[PET-OMat-S (machine-learned potential)] Y2ScAlO6 (space group Fm-3m, No. 225): conventional cell volume (40 atoms) = 459.5 Å³
[PBEsol] Ga5AlSb6 (space group P3m1, No. 156): cell volume = 344.1 Å³, number of atoms in the cell = 12, volume per atom = 28.68 Å³
[PBE+D3(BJ)] gray As (space group R-3m): unit cell volume (hexagonal axes, 6 atoms) = 125.4 Å³
[rVV10] Hf2WV2Se10 (space group P-3m1, No. 164): volume of the unit cell (Z = 1) = 345.4 Å³, volume per atom = 23.03 Å³